Reported measurements

By experiment, one obtains for AgBiSe2 (CsCl2I type, R-3m, hexagonal axes, 12 atoms per cell, 513 K) a cell volume of 297.2 Å³.